Compound  Space group  System  Functional  Remark  Result
FrNp2O6  P-1, #2  -  r2SCAN+U  -  magnetisation μ_0M 0.13 T
Cd3GeCl8  R-3m  -  r2SCAN  -  band gap E_g neglecting spin-orbit coupling (r2SCAN) 3.19 eV
Ba4GdIr3O12  C2/m, #12  -  r2SCAN  -  magnetic moment per atom 0.0 μB per atom
HfVCAs  P-3m1, #164  -  r2SCAN  -  density of states at the Fermi level with spin-orbit coupling 0.25 per eV per atom
SiTeS  P-1, #2  -  HSE06  -  theoretical E_g^dir 2.49 eV
SrNiSi  P4/nmm  +1% biaxial strain in the (001) plane, other dimensions held  CHGNet 0.3.0 (machine-learned potential)  doubtful: it relaxed to a cell whose proportions differ from the given one's by over 8%; without LO-TO splitting  highest optical phonon frequency at Γ 259 cm-1
V3SnO8  P2, #3  -  MACE-MPA-0 (machine-learned potential)  -  average volume per atom 11 Å^3/atom
BaSrPtO3  C2/m, #12  -  r2SCAN  -  formation enthalpy -2.2 eV per atom
TaSi5CGe5  P3m1  -  PBEsol  -  theoretical bandgap energy 0.0 eV
ZrPd7  Fm-3m, #225  -  r2SCAN  -  mean Bader charge on zirconium atoms 1.81 e; mean Bader charge on palladium atoms -0.26 e
Rb2PtS2  Immm, #71  -  r2SCAN+rVV10 shifted to the HSE06 gap  -  theoretical energy difference ΔE (absorption onset minus band gap) 0.69 eV; direct absorption onset at α = 10 μm⁻¹ 3.48 eV; α_direct at λ = 589 nm 0.00 per μm; ideal solar conversion efficiency of a 0.5 micron thick PV cell without phonon-assisted absorption 2.5 %
amorphous Si51Al39Zr10 oxynitride with 39% N  -  -  r2SCAN+rVV10  a learned potential made the glass; this method failed its lab check; its conductivities tend to be low  Allen-Feldman thermal conductivity at 300 K 1.11 W/(m·K); thermal diffusivity a (T = 300 K) 0.510 mm²/s